Simulation summary

* CaLi2O2 in #164, V_O× center: r2SCAN change of the net moment by a vacancy 0.00 μB
* NiLaO3 in #167, V_O× center: PBEsol change of the net moment by a vacancy 0.55 μB
* Be2MgN2 in #164, V_Mg× center: r2SCAN change of the net moment by a vacancy 0.00 μB
* Ti7LiN8 in #47, V_N× center: r2SCAN change of the net moment by a vacancy 0.00 μB